Calculated properties

HfGa2 (I41/amd) was studied in r²SCAN, where its volume of the conventional unit cell (Z = 8) equals 412.3 Å³.